Computed values

| Compound | Space group | Case | Functional | Remark | Result |
|---|---|---|---|---|---|
| MoZr₃C₄ | I4/mmm | - | r2SCAN meta-GGA | - | mass density 7.071 g/cm3; mean nearest-neighbor separation 2.300 Å; length of lattice vector a 4.609 Å; unit-cell parameter c 9.234 Å; mean bond length between the Zr site and its 6 nearest neighbours 2.308 Å |
| Ni₆CrSi | P4/mmm | - | AM05 | doubtful: it includes the strain energy of another functional's geometry | ΔH_f -0.28 eV atom⁻¹ |
| PtNiBi₂O₆ | R3 | - | r2SCAN+U | - | mean phonon frequency ⟨ω⟩ for Bi atoms 100 cm^-1; mean phonon frequency ⟨ω⟩ for Ni atoms 216 cm^-1; mean phonon frequency ⟨ω⟩ for Pt atoms 195 cm^-1; mean phonon frequency ⟨ω⟩ for O atoms 404 cm^-1 |
| Ga₂In₂ScN₅ | R3m | - | mBEEF | - | hole eff. mass (directional harmonic avg.) 0.465 m₀ |
| YbSr₄F₁₀ | I4/mmm | - | r2SCAN meta-GGA | - | average QTAIM atomic volume of Sr 16.2 Å³; average QTAIM atomic volume of Yb 15.2 Å³; average QTAIM atomic volume of F 15.5 Å³ |
| amorphous Zr77Nb23 oxide | - | - | r2SCAN+rVV10 | a learned potential made the glass | harmonic vibrational heat capacity per unit mass at 100 K 0.180 kJ/(kg K); harmonic vibrational heat capacity per unit mass at 150 K 0.284 kJ/(kg K); harmonic vibrational heat capacity per unit mass at 200 K 0.364 kJ/(kg K); harmonic vibrational heat capacity per unit mass at 250 K 0.423 kJ/(kg K); harmonic vibrational heat capacity per unit mass at 300 K 0.466 kJ/(kg K); harmonic vibrational heat capacity per unit mass at 400 K 0.521 kJ/(kg K) |
| C₆H₅N₂Cl | P1̄ | - | HSE06 hybrid DFT | - | calculated band gap E_g 3.51 eV |
| Mo4Fe25 | I-43m | - | r2SCAN meta-GGA | - | total magnetic moment per atom 2.11 Bohr magnetons per atom |
| HoScGa | Pnma | (201) surface | r2SCAN meta-GGA | - | electron work function 3.44 eV |
| Ti₃Zr₃C₄ | C2 | - | optPBE-vdW | - | DOS within ~0.2 eV of E_F 0.671 states/eV per atom |
| AlIn₄Ag₁₅ | P4/mmm | - | r2SCAN meta-GGA | - | average QTAIM atomic volume of Ag 18.3 Å³; average QTAIM atomic volume of In 18.3 Å³; average QTAIM atomic volume of Al 12.2 Å³ |
| Cr₄Si₂O₇Cl₂ | Pc | - | r2SCAN+U | - | chromium 3d occupation number per atom 4.4; occupied Cr 3d band center relative to the valence band maximum -1.76 eV; silicon 3p occupation number per atom 0.9; occupied Si 3p band center relative to the valence band maximum -6.96 eV; oxygen 2p occupation number per atom 5.1; occupied O 2p band center relative to the valence band maximum -5.48 eV |
| Pd₄Ca₂Sb₃ | Cmce | - | r2SCAN meta-GGA | - | N(E_F) with SOC 0.32 per eV per atom |
| HfCl4 | P2/c | - | r2SCAN+rVV10 | - | phonon free energy F_ph(50 K) 31 meV/atom; phonon free energy F_ph(100 K) 26 meV/atom; phonon free energy F_ph(200 K) 3 meV/atom; phonon free energy F_ph(298 K) -29 meV/atom; phonon free energy F_ph(600 K) -172 meV/atom; phonon free energy F_ph(1000 K) -421 meV/atom |
| 2H-tungsten diselenide | - | antisite selenium on the tungsten sublattice | r2SCAN+rVV10 with HSE06 band edges | - | E_ZPL (hole capture, initial charge -1) 0.85 eV; relaxation energy for hole capture in charge state -1 0.03 eV; emission peak energy for radiative hole capture in charge state -1 0.82 eV; emission FWHM at 300 K for hole capture in charge state -1 0.09 eV |
| CdAl4As4S | R3m | at 300 K | r2SCAN meta-GGA | - | a-axis lattice thermal conductivity 25 W/mK; lattice thermal conductivity along the b axis 25 W/mK; lattice thermal conductivity along the c axis 8.6 W/mK |
| PtIrTi₂ | Cmmm | - | r2SCAN meta-GGA | - | volume-normalised absorption cross-section of a small spherical particle in water over 400–700 nm 11 μm²/μm³; volume-normalised absorption cross-section of a small spherical particle in water over 700–1350 nm 5.2 μm²/μm³ |
| erbium pyrogermanate (Er₂Ge₂O₇) | - | germanium self-interstitial, in the growth that favours it most | r2SCAN with HSE06 band edges | further charges may be stable | formation energy in the +4 charge state with the Fermi level at the valence band maximum -7.65 eV; formation energy in the +3 charge state with the Fermi level at the valence band maximum -4.95 eV; formation energy in the +2 charge state with the Fermi level at the valence band maximum -2.75 eV; formation energy in the 0 charge state with the Fermi level at the valence band maximum 4.79 eV |
| WNiLaNaO₆ | P2₁/m | - | r2SCAN+U | - | lanthanum 5d occupation number per atom 1.1; occupied La 5d band center relative to the valence band maximum -2.78 eV; lanthanum 4f occupation number per atom 0.2; occupied La 4f band center relative to the valence band maximum -1.76 eV; nickel 3d occupation number per atom 8.2; occupied Ni 3d band center relative to the valence band maximum -2.33 eV |
| Ga2VMoO6 | C2/c | - | r2SCAN+U shifted to the HSE06 gap | - | calculated absorption onset energy minus bandgap 0.08 eV; lowest photon energy with direct absorption coefficient α_dir ≥ 10 μm⁻¹ 2.75 eV; direct optical absorption coefficient α at λ = 589 nm 0.00 per μm; ideal PCE at 0.5 μm absorber thickness (direct transitions only) 12.3 % |
| film of Mo₂C(010) (Pbcn) on MgO₂H₂(0001) (P3̄m1) | - | - | r2SCAN+rVV10 | this method failed a lab check: work of separation | interfacial work of separation 0.739 J m⁻² |
| AlCuSc₃ | Cmcm | - | r2SCAN meta-GGA | - | electric field gradient V_zz at Cu -0.38 ×10²¹ V/m²; quadrupole asymmetry parameter for copper 0.03; magnitude of the Cu quadrupole coupling constant 2.04 MHz; highest NQR transition frequency for Cu 1.02 MHz; electric field gradient V_zz at Al -0.09 ×10²¹ V/m²; quadrupole asymmetry parameter for aluminum 0.87 |
| Pd₂NiNb | Pmmn | - | r2SCAN meta-GGA | - | C11 354 GPa; C12 128 GPa; C13 169 GPa; C22 380 GPa; C23 141 GPa; C33 329 GPa |
| NaNpO₆As | P1̄ | - | r2SCAN meta-GGA | - | E_above_hull 0.0 meV/atom; energy of cohesion 5.11 eV atom⁻¹; mass density 5.07 g/cm3; formation energy per atom including spin-orbit coupling -2.312 eV atom⁻¹ |